DFT results

We ran r²SCAN on Ca4Pd2Au5 (P2/m) and found that its ε_2^inter(3 eV) is 6.2 and its ε_2^inter(5 eV) is 5.2. When MoCr2Ni9 (P4/mmm) is calculated with r²SCAN, the ε_2^inter(3 eV) is 20 and the ε_2^inter(5 eV) is 6.8. When Pd2MnAl (P4/mmm) is calculated with r²SCAN, the ε_2^inter(3 eV) is 11 and the ε_2^inter(5 eV) is 6.5. We ran r²SCAN on ThB6 (Pm-3m) and found that its ε_2^inter(3 eV) is 7.0 and its ε_2^inter(5 eV) is 9.2. We ran r²SCAN on ordered ScTe0.2Se0.8 (Immm) and found that its ε_2^inter(0.5 eV) is 29, its ε_2^inter(0.75 eV) is 9.6, its ε_2^inter(1 eV) is 5.7, its ε_2^inter(1.25 eV) is 4.4, its ε_2^inter(1.5 eV) is 3.7 and its ε_2^inter(2 eV) is 2.4. When Sc2Ni6B (R-3m) is calculated with r²SCAN, the ε_2^inter(3 eV) is 15 and the ε_2^inter(5 eV) is 8.6. We ran r2SCAN+rVV10 on Y4BCl5 (C2/m) and found that its ε_2^inter(3 eV) is 3.0 and its ε_2^inter(5 eV) is 2.5. When Pr2Zn6Ge3 (P-62m) is calculated with r²SCAN, the ε_2^inter(0.5 eV) is 8.0, the ε_2^inter(0.75 eV) is 18, the ε_2^inter(1 eV) is 22, the ε_2^inter(1.25 eV) is 24, the ε_2^inter(1.5 eV) is 28 and the ε_2^inter(2 eV) is 40. We ran r²SCAN on FeB-type TiSi and found that its ε_2^inter(3 eV) is 12 and its ε_2^inter(5 eV) is 12. When Ba2Au4ZnSi3 (P-4m2) is calculated with r²SCAN, the ε_2^inter(0.5 eV) is 39, the ε_2^inter(0.75 eV) is 31, the ε_2^inter(1 eV) is 29, the ε_2^inter(1.25 eV) is 21, the ε_2^inter(1.5 eV) is 16 and the ε_2^inter(2 eV) is 18. When Ag2PdCl5 (Cmcm) is calculated with r2SCAN+rVV10, the ε_2^inter(0.5 eV) is 0.73, the ε_2^inter(0.75 eV) is 2.9, the ε_2^inter(1 eV) is 3.6, the ε_2^inter(1.25 eV) is 3.3, the ε_2^inter(1.5 eV) is 3.0 and the ε_2^inter(2 eV) is 4.5. When YAgGa (P-62m) is calculated with r²SCAN, the ε_2^inter(0.5 eV) is 78, the ε_2^inter(0.75 eV) is 30, the ε_2^inter(1 eV) is 18, the ε_2^inter(1.25 eV) is 17, the ε_2^inter(1.5 eV) is 16 and the ε_2^inter(2 eV) is 14. When MgZr2Ru5B2 (P4/mbm) is calculated with r²SCAN, the ε_2^inter(0.5 eV) is 78, the ε_2^inter(0.75 eV) is 59, the ε_2^inter(1 eV) is 39, the ε_2^inter(1.25 eV) is 27, the ε_2^inter(1.5 eV) is 20 and the ε_2^inter(2 eV) is 18. We ran r²SCAN on VFePd6 (P4/mmm) and found that its ε_2^inter(3 eV) is 16 and its ε_2^inter(5 eV) is 5.3. When Sc3Ni3Si (C2/m) is calculated with r²SCAN, the ε_2^inter(0.5 eV) is 74, the ε_2^inter(0.75 eV) is 49, the ε_2^inter(1 eV) is 31, the ε_2^inter(1.25 eV) is 31, the ε_2^inter(1.5 eV) is 26 and the ε_2^inter(2 eV) is 18. When Pd3In2Se2 (R-3m) is calculated with r²SCAN, the ε_2^inter(3 eV) is 9.4 and the ε_2^inter(5 eV) is 6.1. We ran r2SCAN+rVV10 on La2GeP (Cmcm) and found that its ε_2^inter(3 eV) is 12 and its ε_2^inter(5 eV) is 7.2. We ran r²SCAN on Sc4Pd2Ga5 (P2/m) and found that its ε_2^inter(0.5 eV) is 94, its ε_2^inter(0.75 eV) is 56, its ε_2^inter(1 eV) is 43, its ε_2^inter(1.25 eV) is 32, its ε_2^inter(1.5 eV) is 26 and its ε_2^inter(2 eV) is 15. We ran r²SCAN on C15 NpFe2 and found that its ε_2^inter(0.5 eV) is 57, its ε_2^inter(0.75 eV) is 45, its ε_2^inter(1 eV) is 48, its ε_2^inter(1.25 eV) is 49, its ε_2^inter(1.5 eV) is 44 and its ε_2^inter(2 eV) is 30. We ran r²SCAN on quaternary Heusler CrFeCoAl and found that its ε_2^inter(0.5 eV) is 12, its ε_2^inter(0.75 eV) is 48, its ε_2^inter(1 eV) is 38, its ε_2^inter(1.25 eV) is 34, its ε_2^inter(1.5 eV) is 31 and its ε_2^inter(2 eV) is 36. We ran r²SCAN on Zr2Ru3Ga2 (C2/m) and found that its ε_2^inter(3 eV) is 21 and its ε_2^inter(5 eV) is 12. We ran r²SCAN on Y3NiPt2Pb3 (P-62m) and found that its ε_2^inter(0.5 eV) is 39, its ε_2^inter(0.75 eV) is 36, its ε_2^inter(1 eV) is 24, its ε_2^inter(1.25 eV) is 31, its ε_2^inter(1.5 eV) is 31 and its ε_2^inter(2 eV) is 21. We ran r²SCAN on BaPt3Ga2 (P6/mmm) and found that its ε_2^inter(0.5 eV) is 33, its ε_2^inter(0.75 eV) is 37, its ε_2^inter(1 eV) is 48, its ε_2^inter(1.25 eV) is 32, its ε_2^inter(1.5 eV) is 20 and its ε_2^inter(2 eV) is 13. We ran r²SCAN on La4Y3 (I4/mmm) and found that its ε_2^inter(3 eV) is 8.8 and its ε_2^inter(5 eV) is 3.0.